At the r2SCAN+rVV10 level, La9CSb5O4 in P4/n shows an EFG V_zz (O) of 0.88 ×10²¹ V/m², an asymmetry parameter of the electric field gradient at O of 0.85, a size of the O NMR quadrupolar coupling C_Q of 0.544 MHz and a highest O NQR frequency of 0.147 MHz. According to r2SCAN+rVV10, Ca2Sc2Bi2As in I4/mmm has an EFG V_zz (Ca) of -3.81 ×10²¹ V/m², an asymmetry parameter of the electric field gradient at Ca of 0.00, a size of the Ca NMR quadrupolar coupling C_Q of 3.76 MHz, a highest Ca NQR frequency of 0.805 MHz, an EFG V_zz (Sc) of -8.87 ×10²¹ V/m² and an asymmetry parameter of the electric field gradient at Sc of 0.29. According to DFT-r2SCAN, ScNi4Al in F-43m has an EFG V_zz (Sc) of 0.00 ×10²¹ V/m², an EFG V_zz (Ni) of -4.13 ×10²¹ V/m², an asymmetry parameter of the electric field gradient at Ni of 0.00, a size of the Ni NMR quadrupolar coupling C_Q of 16.2 MHz, a highest Ni NQR frequency of 8.09 MHz and an EFG V_zz (Al) of 0.00 ×10²¹ V/m². According to DFT-r2SCAN, stannite-type Cu2ZnGeS4 has an EFG V_zz (S) of 12.5 ×10²¹ V/m², an asymmetry parameter of the electric field gradient at S of 0.37, a size of the S NMR quadrupolar coupling C_Q of 21.0 MHz and a highest S NQR frequency of 10.7 MHz. At the DFT-r2SCAN level, HfNi9Al2 in P4/mmm shows an EFG V_zz (Hf) of 1.75 ×10²¹ V/m², an asymmetry parameter of the electric field gradient at Hf of 0.00, a size of the Hf NMR quadrupolar coupling C_Q of 142 MHz, a highest Hf NQR frequency of 30.5 MHz, an EFG V_zz (Al) of -0.05 ×10²¹ V/m² and an asymmetry parameter of the electric field gradient at Al of 0.00. At the r2SCAN+U+rVV10 level, TlMnAsI6 in P312 shows an EFG V_zz (Tl) of -2.87 ×10²¹ V/m², an asymmetry parameter of the electric field gradient at Tl of 0.00, an EFG V_zz (Mn) of 0.011 ×10²¹ V/m², an asymmetry parameter of the electric field gradient at Mn of 0.12, a size of the Mn NMR quadrupolar coupling C_Q of 0.088 MHz and a highest Mn NQR frequency of 0.026 MHz. At the DFT-r2SCAN level, ε-VO(PO4) in Cc shows an EFG V_zz (V) of 1.83 ×10²¹ V/m², an asymmetry parameter of the electric field gradient at V of 0.86, a size of the V NMR quadrupolar coupling C_Q of 2.30 MHz, a highest V NQR frequency of 0.454 MHz, an EFG V_zz (P) of -1.24 ×10²¹ V/m² and an asymmetry parameter of the electric field gradient at P of 0.87. At the DFT-r2SCAN level, NiRh5Zn4 in P4/mmm shows an EFG V_zz (Ni) of -0.42 ×10²¹ V/m², an asymmetry parameter of the electric field gradient at Ni of 0.00, a size of the Ni NMR quadrupolar coupling C_Q of 1.63 MHz and a highest Ni NQR frequency of 0.815 MHz. At the DFT-r2SCAN level, Hf3Cu in P4/mmm shows an EFG V_zz (Cu) of -2.69 ×10²¹ V/m², an asymmetry parameter of the electric field gradient at Cu of 0.00, a size of the Cu NMR quadrupolar coupling C_Q of 14.3 MHz and a highest Cu NQR frequency of 7.16 MHz. According to DFT-r2SCAN, BaLaCu2As2 in P-3m1 has an EFG V_zz (Ba) of -8.50 ×10²¹ V/m², an asymmetry parameter of the electric field gradient at Ba of 0.00, a size of the Ba NMR quadrupolar coupling C_Q of 48.5 MHz, a highest Ba NQR frequency of 24.3 MHz, an EFG V_zz (La) of -0.65 ×10²¹ V/m² and an asymmetry parameter of the electric field gradient at La of 0.00. At the r2SCAN+rVV10 level, SrBi2Te4 in R-3m shows an EFG V_zz (Sr) of -1.50 ×10²¹ V/m², an asymmetry parameter of the electric field gradient at Sr of 0.00, a size of the Sr NMR quadrupolar coupling C_Q of 11.0 MHz, a highest Sr NQR frequency of 1.84 MHz, an EFG V_zz (Bi) of 3.73 ×10²¹ V/m² and an asymmetry parameter of the electric field gradient at Bi of 0.00. According to DFT-r2SCAN, Ca6Si2O in P21/c has an EFG V_zz (Si) of 1.58 ×10²¹ V/m², an asymmetry parameter of the electric field gradient at Si of 0.75, an EFG V_zz (O) of -0.46 ×10²¹ V/m², an asymmetry parameter of the electric field gradient at O of 0.80, a size of the O NMR quadrupolar coupling C_Q of 0.283 MHz and a highest O NQR frequency of 0.077 MHz. At the r2SCAN+rVV10 level, BaCuBiSb in P4/nmm shows an EFG V_zz (Ba) of -0.48 ×10²¹ V/m², an asymmetry parameter of the electric field gradient at Ba of 0.00, a size of the Ba NMR quadrupolar coupling C_Q of 2.71 MHz, a highest Ba NQR frequency of 1.36 MHz, an EFG V_zz (Cu) of -0.65 ×10²¹ V/m² and an asymmetry parameter of the electric field gradient at Cu of 0.00. According to DFT-r2SCAN, Sc8Fe2Pt in C2/m has an EFG V_zz (Fe) of 1.25 ×10²¹ V/m² and an asymmetry parameter of the electric field gradient at Fe of 0.40. At the DFT-r2SCAN level, beta-UO2(SO4) shows an EFG V_zz (U) of 90.3 ×10²¹ V/m², an asymmetry parameter of the electric field gradient at U of 0.26, an EFG V_zz (S) of -0.67 ×10²¹ V/m², an asymmetry parameter of the electric field gradient at S of 0.79, a size of the S NMR quadrupolar coupling C_Q of 1.13 MHz and a highest S NQR frequency of 0.622 MHz. According to DFT-r2SCAN, La3TiIn12 in P4/mmm has an EFG V_zz (Ti) of -1.06 ×10²¹ V/m², an asymmetry parameter of the electric field gradient at Ti of 0.00, a size of the Ti NMR quadrupolar coupling C_Q of 6.30 MHz and a highest Ti NQR frequency of 1.35 MHz.